Calculated properties

Formula; Symmetry; Method; Result
PtLiSb3; I4mm; PBE+D3(BJ); "volume of the unit cell 204.9 Å³; number of formula units Z 2; volume per atom 20.49 Å³"
Cs2MgZnAg2S4; C222; WC; "unit cell volume 513.4 Å³; number of formula units Z 2"
Cu15O12(AsO4)2; P-1; DFT-r2SCAN; "unit cell volume 397.0 Å³; number of atoms in the cell 37; volume per atom 10.73 Å³"
CoNiRuSi6; Imm2; PET-OMat-S (machine-learned potential); cell volume V (18 atoms) 248.9 Å³
Sc3CuAu2; P4/mmm; DFT-r2SCAN; unit cell volume (6 atoms) 111.5 Å³
Rh3Sn; Pm-3m; DFT-r2SCAN; "unit cell volume 60.40 Å³; number of atoms in the cell 4; volume per atom 15.10 Å³"
Zr2NiAl3; R-3m; DFT-r2SCAN; unit cell volume (hexagonal axes, 18 atoms) 298.6 Å³
Ge3As4; P-43m; DFT-r2SCAN; "unit cell volume 163.1 Å³; number of formula units Z 1"
MgPdCuBi; F-43m; DFT-r2SCAN; "cell volume 289.1 Å³; number of formula units Z 4"
CaTiO3; R3c; DFT-r2SCAN; "unit-cell volume (hexagonal axes) 340.1 Å³; number of atoms in the cell 30"
WMo6C7; Cm; DFT-PBE; "unit-cell volume 292.2 Å³; number of formula units Z 2"
MgLaNi2Bi2; P-3m1; DFT-PBEsol; volume of the conventional unit cell (6 atoms) 125.8 Å³
TiCoAl2; R-3m; EAM (force field); "conventional cell volume (hexagonal axes) 187.2 Å³; number of atoms in the cell 12"
GaVO4; Cmcm; DFT-HSE06; "unit-cell volume 277.9 Å³; number of formula units Z 4"
MgIn2S4; Imma; DFT-r2SCAN; unit cell volume (Z = 4) 621.6 Å³
CsNiI3; P6_3/mmc; DFT-r2SCAN; "unit cell volume 386.1 Å³; number of formula units Z 2; volume per atom 38.61 Å³"
Na; Im-3m; optB88-vdW; "cell volume V (2 atoms) 72.55 Å³; volume per atom 36.27 Å³"
GeSi2Te5; P-1; r2SCAN+rVV10; "unit-cell volume 535.5 Å³; number of formula units Z 2; volume per atom 33.47 Å³"
Fe7Co4Ga; C2/m; DFT-r2SCAN; "cell volume 277.9 Å³; number of formula units Z 2"
K2NaAg3Sb2; R-3m; r2SCAN-L; volume of the conventional unit cell (hexagonal axes, 24 atoms) 727.9 Å³
CaTiP2O8; C2/m; SevenNet-l3i5 (machine-learned potential); cell volume V (Z = 2) 305.3 Å³
Si2O3Cl2; C2; r2SCAN+rVV10; unit-cell volume (28 atoms) 560.3 Å³
InGa2N3; Cmc2_1; DFT-r2SCAN; "unit cell volume 303.4 Å³; number of atoms in the cell 24"
Pd3F8; C2/m; DFT-r2SCAN; conventional cell volume (Z = 2) 312.0 Å³